With r2SCAN with HSE06 band edges, we obtain for Zr substituting for Y (ZrY) in CaS4Y2 (space group Pnma, orthorhombic) (Wyck. 4c, x/a = 0.35, y/b = 0.25, z/c = 0.3) (remark: further charges may be stable) a unpaired electrons (charge +1) of 0.00 and a unpaired electrons (charge 0) of 1. With r2SCAN+U, we obtain for MgO10P2V2 (space group C2/m, monoclinic) (at T = 300 K) a median free path (heat carriers) of 33 nm, a median speed (heat carriers) of 3.6 km/s and a median lifetime (heat carriers) of 7.3 ps.